{"formula": "Ga2LuPd", "sg": "Cmcm, #63", "xc": "r2SCAN", "cell volume V (Z = 4) [Å³]": 281.9}
{"formula": "BaGePt", "sg": "P-6m2, #187", "xc": "TPSS", "cell volume V [Å³]": 79.47, "number of formula units Z": 1, "volume per atom [Å³]": 26.49}
{"formula": "FeCo7", "sg": "P-6m2", "xc": "r2SCAN", "cell volume V [Å³]": 86.56, "number of atoms in the cell": 8}
{"formula": "LaFeAl3", "sg": "Pm-3m", "xc": "N12", "cell volume V (5 atoms) [Å³]": 92.78}